At the r²SCAN level, intermetallic CrRuAl3 [No. 65] shows a formation energy of -0.45 eV per atom.

According to vdW-DF2, Hg2SnGeAs2P2 [No. 81] (2/2 superlattice) (remark: doubtful: it includes the strain energy of another functional's geometry) has a formation energy of 0.17 eV per atom.

According to r2SCAN+rVV10, against HSE06's band edges, a Sn atom occupying a Se lattice site (Sn_Se) in β-InSe has a defect's donor level, below the conduction-band bottom of 1.02 eV, a defect's acceptor level, above the valence-band top of 0.74 eV, a defect's deepest level, from the nearer band edge of 0.46 eV, a peak of the defect's emission of 0.41 eV and a defect's classical barrier to capture of 0.13 eV.

According to r²SCAN, intermetallic La3Ga [No. 194] has a shear modulus of 17.9 GPa, a Young's modulus of 46.6 GPa, a Poisson ratio of 0.30, a density of 6.72 g/cm³, a hydrostatic bulk modulus of 39.5 GPa and a universal anisotropy index of 0.45.

According to r²SCAN, Zr4AlGe [P4/mcc] has a nearest neighbours (Al–Al) of 2.72 Å, a nearest neighbours (Ge–Ge) of 2.72 Å and a nearest neighbours (Zr–Ge) of 2.87 Å.

At the r²SCAN level, intermetallic Zr3Al [No. 221] shows a coherence length without defects in r2SCAN of 582 nm, a London penetration depth without defects in r2SCAN of 63 nm, a product of λ and the phonons' mean square energy of 146.2 meV² and a logarithmic mean energy of the phonons that couple in r2SCAN of 16.6 meV.

At the r2SCAN+rVV10 with HSE06 band edges level, the cubic KF(100)/tetragonal Ba2CaWO6(001) heterojunction shows a valence offset (film less substrate) of -3.44 eV and a conduction offset (film less substrate) of 0.716 eV.

At the r²SCAN level, intermetallic HfPt6In [No. 123] shows a permittivity at 633 nm (ε1) of 5.5 and a permittivity at 633 nm (ε2) of 35.

At the r2SCAN with HSE06 band edges level, interstitial P (P_i) in Al2AsP [No. 115] shows a transition level above valence band (+1/0) of 0.97 eV, a transition level below conduction band (+1/0) of 0.95 eV, a transition level above valence band (0/-1) of 1.19 eV and a transition level below conduction band (0/-1) of 0.73 eV.

At the r²SCAN level, intermetallic Sc8PtAg2 [No. 12] shows a plasma frequency of 1.27 eV, a rms Fermi velocity of 1.80 ×10⁵ m/s, a resistivity times mean free path of 58.3 ×10⁻¹⁶ Ω m², a lowest plasma frequency of 0.94 eV, a highest plasma frequency of 1.46 eV and a resistivity times mean free path along best axis of 42.4 ×10⁻¹⁶ Ω m².

At the r2SCAN with HSE06 band edges level, a Ta atom occupying a Mo lattice site (Ta_Mo) in BaMo3O10 (barium molybdenum oxide) [No. 14] (Wyckoff position 4e at (0.33, 0.65, 0.63)) (remark: further charges may be stable) shows an emission width at 300 K (electron capture at charge 0) of 0.67 eV.

At the r²SCAN level, intermetallic Au2InBi [No. 6] shows a reflectance (450 nm) of 74 %, a reflectance (550 nm) of 77 %, a reflectance (633 nm) of 79 % and a reflectance (650 nm) of 79 %.

At the HSE level, Zr4FeNi [I422] shows a volume of 18.6 Å³ per atom.

According to r²SCAN, Sr2PdCu3As4 (strontium palladium copper arsenide) [No. 115] has a bulk modulus of 86 GPa.

At the r2SCAN+rVV10 level, tetragonal ZnSiAs2(100) on a tetragonal BaCu2O2(001) substrate shows a work of separation of 1.05 J/m², a shortest distance across of 1.86 Å and an interface dipole of 1.94 eV.

According to r²SCAN, HgSiF6 [No. 148] has a field gradient's asymmetry (Si) of 0.00, a field gradient Vzz (F) of 13.4 ×10²¹ V/m² and a field gradient's asymmetry (F) of 0.32.

According to r²SCAN, melilite-type Sm2Be2GeO7 has a largest shear thickness coupling k2 of 0.6 %, a largest clamped film e31f of 0.25 C/m² and a largest harvesting figure of 0.67 GPa.

According to revPBE, B2 CoAl has a spin moment of Co of 0.00 μB.

At the r²SCAN level, K2HgCl4·H2O [No. 55] shows an electrons per atom (filled shells, H 1s) of 0.4, a band centre from the valence band top (filled shells, H 1s) of -6.71 eV, an electrons per atom (filled shells, Cl 3p) of 5.7 and a band centre from the valence band top (filled shells, Cl 3p) of -1.33 eV.

According to HSE, interstitial S (S_i) in Ba2TiS4 (barium titanium sulfide) [No. 11] has a transition level above valence band (+2/0) of 0.36 eV, a transition level below conduction band (+2/0) of 2.94 eV, a transition level above valence band (0/-2) of 2.68 eV and a transition level below conduction band (0/-2) of 0.62 eV.

According to r2SCAN+rVV10, Pm-3m YbHg(110) on C2/c Y2MoO6(100) (remark: this method failed a lab check: work of separation) has a work of separation of 1.57 J/m².

At the r2SCAN+rVV10 level, amorphous Si-Al-O-N (cation ratio Si:Al = 79:21, N/(N+O) = 0.13) (remark: a learned potential made the glass; the cells have voids) shows a density of 2.49 g/cm³.

At the r²SCAN level, intermetallic Ca3PtZn [No. 14] shows an electrons per atom (filled shells, Pt 5d) of 9.5, a band centre from the Fermi level (filled shells, Pt 5d) of -3.14 eV, an electrons per atom (filled shells, Zn 3d) of 10 and a band centre from the Fermi level (filled shells, Zn 3d) of -7.30 eV.

At the OFR2 level, PbHgTe2 (lead mercury telluride) [No. 12] (chemically ordered, C2/m) shows a density of states within about 0.4 eV of the Fermi level of 0.315 states/eV per atom.